Calculated properties

Q: What does r²SCAN give for cubic In2Ir3La5 in #199?
A: The density of states at the Fermi energy including spin-orbit interaction is 1.06 per eV per atom.

Task: estimate the r²SCAN result for trigonal ScBiSbO6 in #163.
Answer: density of states at the Fermi energy including spin-orbit interaction 0.29 per eV per atom

Q: What does r²SCAN give for Sc5Ir4Cu in P4/mmm?
A: The density of states at the Fermi energy including spin-orbit interaction is 0.30 per eV per atom and the cohesive energy per atom with spin-orbit coupling (SOC) is 5.90 eV atom⁻¹.

Q: What does r²SCAN give for hexagonal NiHfP in #194?
A: The density of states at the Fermi energy including spin-orbit interaction is 0.50 per eV per atom and the cohesive energy per atom with spin-orbit coupling (SOC) is 5.81 eV atom⁻¹.

Task: estimate the r²SCAN result for Y5AlSn2 in I4/mcm.
Answer: density of states at the Fermi energy including spin-orbit interaction 0.62 per eV per atom

Q: What does r²SCAN give for tetragonal AuTa2Ti in #99?
A: The density of states at the Fermi energy including spin-orbit interaction is 0.91 per eV per atom.

Q: What does r²SCAN give for orthorhombic AuCuNi in #63?
A: The density of states at the Fermi energy including spin-orbit interaction is 0.60 per eV per atom.

Task: estimate the r²SCAN result for tetragonal Au2LaGe2 in #139.
Answer: density of states at the Fermi energy including spin-orbit interaction 0.28 per eV per atom

Q: What does r²SCAN give for cubic AlMn4W in #216?
A: The density of states at the Fermi energy including spin-orbit interaction is 0.84 per eV per atom and the cohesive energy per atom with spin-orbit coupling (SOC) is 3.95 eV atom⁻¹.

Task: estimate the r²SCAN result for Ba3Pt2Ag2Zn4 in P-3m1.
Answer: density of states at the Fermi energy including spin-orbit interaction 0.33 per eV per atom

Task: estimate the r²SCAN result for Ta2Co3Au2 in R-3m.
Answer: density of states at the Fermi energy including spin-orbit interaction 0.44 per eV per atom

Q: What does r²SCAN give for tetragonal Pt4PdMg5 in #123?
A: The density of states at the Fermi energy including spin-orbit interaction is 0.20 per eV per atom.